First-principles data

1. W3Mo (P4/mmm), Mo 3d5/2 XPS peak: HSE binding energy below the Fermi energy 226.90 eV
2. In4SbAs3 (P-43m), Sb 3d XPS peak, reference: antimony, in space group 166: r²SCAN binding energy below the Fermi energy 527.16 eV, core-level shift (CLS) -1.04 eV, initial-state component of the XPS chemical shift -1.25 eV, screening contribution to ΔE_B 0.20 eV
3. Pd2B (Pnnm), Pd 3d XPS peak, reference: palladium, in space group 225: r²SCAN binding energy below the Fermi energy 336.81 eV, core-level shift (CLS) 1.73 eV, initial-state component of the XPS chemical shift 1.05 eV, screening contribution to ΔE_B 0.68 eV
4. SrIrIn2 (Cmcm), Ir 4f XPS peak, reference: iridium, in space group 225: r²SCAN binding energy below the Fermi energy 59.20 eV, core-level shift (CLS) -1.60 eV, initial-state component of the XPS chemical shift -1.83 eV, screening contribution to ΔE_B 0.23 eV
5. Mo3Al8 (C2/m), Al 2p core level, reference: aluminium, in space group 225: r²SCAN binding energy below the Fermi energy 72.41 eV, core-level shift (CLS) -0.29 eV, initial-state component of the XPS chemical shift -0.87 eV, screening contribution to ΔE_B 0.58 eV
6. strontium disilicide (SrSi2) (P4332), Si 2p3/2 XPS peak: HSE binding energy below the Fermi energy 99.34 eV
7. TbOs2Si2 (I4/mmm), Os 4f7/2 XPS peak: HSE binding energy below the Fermi energy 48.80 eV